Simulation summary

## Na3Zn2SbO6 (C2/m)
DFT (r2SCAN) results
minimum antimony–oxygen bond distance d$_{min}$: 2.01 angstrom
minimum zinc–oxygen bond distance d$_{min}$: 2.14 angstrom
minimum sodium–oxygen bond distance d$_{min}$: 2.34 angstrom

## Sc$_3$Pt (#62)
DFT (r2SCAN) results
minimum scandium–platinum bond distance d$_{min}$: 2.64 angstrom

## HfTiSnC (#164)
DFT (r2SCAN) results
minimum titanium–carbon bond distance d$_{min}$: 2.17 angstrom
minimum hafnium–carbon bond distance d$_{min}$: 2.26 angstrom
minimum titanium–tin bond distance d$_{min}$: 2.96 angstrom

## Ba$_3$Rh$_2$Zn (#14)
DFT (r2SCAN) results
minimum rhodium–zinc bond distance d$_{min}$: 2.46 angstrom
minimum barium–rhodium bond distance d$_{min}$: 2.94 angstrom

## NiSnTe (#31)
DFT (r2SCAN) results
minimum nickel–tellurium bond distance d$_{min}$: 2.55 angstrom
minimum nickel–tin bond distance d$_{min}$: 2.57 angstrom

## BaOs2F12 (P-1)
r²SCAN+rVV10 results
minimum osmium–fluorine bond distance d$_{min}$: 1.84 angstrom
minimum barium–fluorine bond distance d$_{min}$: 2.76 angstrom

## Rb$_3$Ca$_2$PuO$_6$ (#12)
r²SCAN+U results
minimum plutonium–oxygen bond distance d$_{min}$: 2.17 angstrom
minimum calcium–oxygen bond distance d$_{min}$: 2.40 angstrom
minimum rubidium–oxygen bond distance d$_{min}$: 2.84 angstrom

## Cu$_6$FeGeSe$_8$ (#216)
DFT (r2SCAN) results
minimum iron–selenium bond distance d$_{min}$: 2.36 angstrom
minimum copper–selenium bond distance d$_{min}$: 2.37 angstrom
minimum germanium–selenium bond distance d$_{min}$: 2.41 angstrom

## Li$_2$HgZnF$_8$ (#12)
DFT (r2SCAN) results
minimum zinc–fluorine bond distance d$_{min}$: 1.88 angstrom
minimum lithium–fluorine bond distance d$_{min}$: 1.90 angstrom
minimum mercury–fluorine bond distance d$_{min}$: 2.01 angstrom

## TiW$_2$Te$_2$Se$_4$ (#156)
r²SCAN+rVV10 results
minimum tungsten–selenium bond distance d$_{min}$: 2.55 angstrom
minimum titanium–tellurium bond distance d$_{min}$: 2.72 angstrom

## La$_8$MgAl$_2$ (#71)
DFT (r2SCAN) results
d$_{NN}$(La–La): 2.95 angstrom
minimum lanthanum–aluminum bond distance d$_{min}$: 3.30 angstrom
minimum lanthanum–magnesium bond distance d$_{min}$: 3.47 angstrom

## C$_{16}$H$_{17}$NO$_3$S$_2$ (#2)
r²SCAN+rVV10 results
minimum carbon–hydrogen bond distance d$_{min}$: 1.08 angstrom
minimum carbon–oxygen bond distance d$_{min}$: 1.22 angstrom
minimum carbon–nitrogen bond distance d$_{min}$: 1.33 angstrom
d$_{NN}$(C–C): 1.36 angstrom
minimum carbon–sulfur bond distance d$_{min}$: 1.67 angstrom

## NiCu$_4$Au$_2$ (#139)
DFT (r2SCAN) results
d$_{NN}$(Cu–Cu): 2.57 angstrom
minimum nickel–gold bond distance d$_{min}$: 2.57 angstrom

## V$_3$CS$_3$ (#11)
DFT (r2SCAN) results
minimum vanadium–carbon bond distance d$_{min}$: 2.02 angstrom
minimum vanadium–sulfur bond distance d$_{min}$: 2.28 angstrom

## Y$_{11}$In$_9$Ga$_4$ (#65)
DFT (r2SCAN) results
minimum indium–gallium bond distance d$_{min}$: 2.87 angstrom
minimum yttrium–gallium bond distance d$_{min}$: 2.97 angstrom
minimum yttrium–indium bond distance d$_{min}$: 3.23 angstrom

## TaPd$_8$Zn$_2$ (#12)
DFT (r2SCAN) results
minimum palladium–zinc bond distance d$_{min}$: 2.60 angstrom
minimum tantalum–palladium bond distance d$_{min}$: 2.68 angstrom

## Ba$_5$Sr$_7$Ca (#12)
DFT (r2SCAN) results
minimum barium–strontium bond distance d$_{min}$: 4.12 angstrom
d$_{NN}$(Sr–Sr): 4.18 angstrom
minimum strontium–calcium bond distance d$_{min}$: 4.24 angstrom
d$_{NN}$(Ba–Ba): 4.27 angstrom

## AlCr$_2$S$_4$ (#227)
DFT (r2SCAN) results
minimum aluminum–sulfur bond distance d$_{min}$: 2.28 angstrom
minimum chromium–sulfur bond distance d$_{min}$: 2.45 angstrom

## CsAgPuCl6 (P-31c)
r²SCAN+rVV10 results
minimum plutonium–chlorine bond distance d$_{min}$: 2.61 angstrom
minimum silver–chlorine bond distance d$_{min}$: 2.73 angstrom
minimum cesium–chlorine bond distance d$_{min}$: 3.42 angstrom

## WPd$_{12}$In$_3$ (#123)
DFT (r2SCAN) results
d$_{NN}$(Pd–Pd): 2.71 angstrom
minimum tungsten–palladium bond distance d$_{min}$: 2.71 angstrom
minimum palladium–indium bond distance d$_{min}$: 2.78 angstrom

## MgPt$_3$Sn$_5$ (#15)
DFT (r2SCAN) results
minimum platinum–tin bond distance d$_{min}$: 2.73 angstrom
minimum magnesium–platinum bond distance d$_{min}$: 2.79 angstrom

## Ni$_4$IrCu$_3$ (#13)
DFT (r2SCAN) results
minimum nickel–copper bond distance d$_{min}$: 2.47 angstrom
minimum nickel–iridium bond distance d$_{min}$: 2.50 angstrom

## Ga2Po5 (I4/m)
r²SCAN+rVV10 results
minimum gallium–polonium bond distance d$_{min}$: 2.75 angstrom
d$_{NN}$(Po–Po): 3.19 angstrom

## Ti2TaBi (P4/mmm)
DFT (r2SCAN) results
minimum titanium–tantalum bond distance d$_{min}$: 2.87 angstrom
minimum titanium–bismuth bond distance d$_{min}$: 2.96 angstrom